Simulation summary

Compound, Space group, Case, Functional, Result
CsCa(N3)3·H2O, #2, -, r2SCAN, isochoric heat capacity (50 K) 73 J/(mol K); isochoric heat capacity (100 K) 136 J/(mol K); isochoric heat capacity (200 K) 193 J/(mol K); isochoric heat capacity (298 K) 225 J/(mol K); isochoric heat capacity (600 K) 276 J/(mol K); isochoric heat capacity (1000 K) 307 J/(mol K)
Hf3Ge2, #127, -, r2SCAN, energy above hull 0.0 meV/atom; cohesive energy 6.13 eV/atom; states at Fermi level 0.60 per eV per atom; unenhanced Sommerfeld coefficient 7.15 mJ/(mol K²); density 12.06 g/cm³; formation energy with spin-orbit coupling -0.761 eV/atom
Ta3Ni4, I4/mmm, -2% uniaxial strain along [100], PBEsol+DMFT, electronic heat capacity coefficient γ 9.450 mJ/(mol K²)
LaRhTe, #216, -, r²SCAN+rVV10, vibrational entropy (50 K) 21.3 J/(mol K); vibrational entropy (100 K) 56.1 J/(mol K); vibrational entropy (200 K) 102.6 J/(mol K); vibrational entropy (298 K) 131.4 J/(mol K); vibrational entropy (600 K) 183.0 J/(mol K); vibrational entropy (1000 K) 221.1 J/(mol K)
KN5 (potassium pentazolate), #62, -, r2SCAN, isochoric heat capacity (50 K) 37.8 J/(mol K); isochoric heat capacity (100 K) 61.2 J/(mol K); isochoric heat capacity (200 K) 74.4 J/(mol K); isochoric heat capacity (298 K) 86.4 J/(mol K); isochoric heat capacity (600 K) 118.8 J/(mol K); isochoric heat capacity (1000 K) 136.2 J/(mol K)
AgZn2Ga, #160, -, r2SCAN, energy above hull 67 meV/atom; cohesive energy 2.13 eV/atom; states at Fermi level 0.28 per eV per atom; unenhanced Sommerfeld coefficient 2.64 mJ/(mol K²); density 8.09 g/cm³
RhPdB, #43, -, r2SCAN, energy above hull 0.0 meV/atom; cohesive energy 5.60 eV/atom; states at Fermi level 0.42 per eV per atom; unenhanced Sommerfeld coefficient 2.94 mJ/(mol K²); density 10.09 g/cm³
AgV(SO4)2, #12, -, r²SCAN+U, isochoric heat capacity (50 K) 47 J/(mol K); isochoric heat capacity (100 K) 95 J/(mol K); isochoric heat capacity (200 K) 156 J/(mol K); isochoric heat capacity (298 K) 197 J/(mol K); isochoric heat capacity (600 K) 258 J/(mol K); isochoric heat capacity (1000 K) 282 J/(mol K)
AlB3N4, P-43m, -, PBEsol, lowest optical phonon at the zone centre (negative if imaginary) 454.4 cm⁻¹; mean linear thermal expansion coefficient at 300 K 2.571 10⁻⁶/K; heat capacity at constant pressure at 300 K 87.92 J/(mol K); entropy at 298.15 K 44.544 J/(mol K)
Y3Cu, #62, -, r2SCAN, energy above hull 12 meV/atom; cohesive energy 4.17 eV/atom; states at Fermi level 1.04 per eV per atom; unenhanced Sommerfeld coefficient 9.84 mJ/(mol K²); density 4.96 g/cm³
RuFeIr3, C2/m, "(001) surface, 10.2 Å film", PBEsol+DMFT, electronic heat capacity coefficient γ 22.075 mJ/(mol K²)
TiIrGe, #62, element: Ir, "a learned potential, harmonic, on a structure that the potential relaxed and DFT didn't", ratio of the lowest phonon gap's upper edge to its lower (1 if there is no gap) by a learned potential 1; zero-point energy by a learned potential 33.9 meV per atom; vibrational entropy at 298 K by a learned potential 95.1 J/(mol K); mean frequency of Ir's vibrations by a learned potential 128 cm⁻¹; root-mean-square displacement of Ir along one axis at 298 K by a learned potential 0.064 Å
PtRhCo8, #83, -, PBEsol+DMFT, electronic heat capacity coefficient γ 148.2 mJ/(mol K²)
Cs3Pb2Br9, #164, -, r²SCAN+rVV10, energy above hull 25 meV/atom; cohesive energy 2.92 eV/atom; states at Fermi level 0.09 per eV per atom; unenhanced Sommerfeld coefficient 2.8 mJ/(mol K²); density 4.96 g/cm³; formation energy with spin-orbit coupling -1.325 eV/atom
NaLi4F5, #12, -, "r²SCAN, harmonic, at constant volume", harmonic heat capacity at 298 K by r2SCAN 207 J/(mol K)
Sc3Co2Sn7, #65, -, r2SCAN, energy above hull 159 meV/atom; cohesive energy 3.90 eV/atom; states at Fermi level 0.57 per eV per atom; unenhanced Sommerfeld coefficient 16.1 mJ/(mol K²); density 6.91 g/cm³; formation energy with spin-orbit coupling -0.199 eV/atom